IrCrO4 (Cmmm)
functional: PBEsol+SOC
magnetic moment per formula unit: 1.63 μB

CoPd8 (I4/mmm)
functional: HISS
net magnetic moment: 5.42 μB per formula unit

Nb2Cr3Fe (R-3m)
functional: LDA
magnetic moment: 0.00 μB per formula unit

spinel Ni2CoO4 (Fd-3m)
functional: r2SCAN+U
total magnetic moment: 1.00 μB/formula unit

RbZn4Sb3 (R-3m)
functional: PBE
total magnetic moment: 0.00 μB per formula unit

Ni2PdSb (I4/mmm)
functional: r2SCAN
net magnetic moment: 0.00 μB per formula unit

MnNi7 (P-6m2)
functional: PBEsol+SOC
remark: another spin order may be lower
net magnetic moment: 7.44 μB/formula unit

YNi4B (P6/mmm)
functional: r2SCAN
magnetic moment: 0.00 μB per formula unit

Hf5ZrN6 (C2/m)
functional: r2SCAN
total magnetic moment: 0.00 μB per formula unit

NaVSeO4 (P-3m1)
functional: r2SCAN
remark: another spin order may be lower
magnetic moment per formula unit: 2.00 μB

FeRh2In (Pm-3m)
functional: LDA
remark: another spin order may be lower
magnetic moment per formula unit: 4.16 μB

Ba2SnBr6 (P-3m1)
functional: r2SCAN+rVV10
net moment per formula unit: 0.00 μB

NbZrCrN3 (I4mm)
functional: HSE06
remark: not the ground state
net magnetic moment per f.u.: 2.35 Bohr magnetons

K2Au2NpTe4 (C2/m)
functional: r2SCAN+rVV10
magnetic moment per formula unit: 3.46 μB

Gd3CoAu2Cu3 (R-3)
functional: PBE+U
remark: another spin order may be lower
magnetic moment: 20.87 μB per formula unit

Ba2TeCl3 (P1)
functional: r2SCAN+rVV10
net moment: 0.00 μB/formula unit

TiVRuSn (F-43m)
functional: LDA
magnetic moment: 2.81 μB/formula unit

Zr3Rh4Sn2 (P-62m)
functional: r2SCAN
net moment per formula unit: 0.00 μB

Tl8YBi7O16 (P2)
functional: r2SCAN
magnetic moment: 0.00 μB per formula unit

U2Pd2Sn (P4/mbm)
functional: r2SCAN
remark: other calculations of this phase find no net moment
total spin moment: 5.13 μB per formula unit

Mo5Si3C Nowotny phase
functional: r2SCAN
magnetic moment per formula unit: 0.00 μB

CsNa6Hg4 (P-6m2)
functional: r2SCAN
total spin moment: 0.00 μB per formula unit

CdVO3 (P21/c)
functional: r2SCAN+U
total spin moment: 1.0 μB/formula unit

TaMn2Ga (P4/mmm)
functional: PBEsol
total magnetic moment: 2.07 μB per formula unit